Computed values

Calculations on SiSe [Pnma] with optB86b-vdW yield a net magnetic moment μ of 0.00 μ_B/atom.

With r²SCAN+U, we obtain for Lu2V2O7 [P-1] a net magnetic moment μ of 0.18 μ_B/atom. When Lu2V2O7 (pyrochlore, Fd-3m) is measured, the saturation moment per atom is 0.169 μB (4.2 K).

With r²SCAN0, we obtain for CaO2 [C2/c] a net magnetic moment μ of 0.00 μ_B/atom.

Calculations on AuPb4 [Ccce] with r²SCAN yield a net magnetic moment μ of 0.00 μ_B/atom.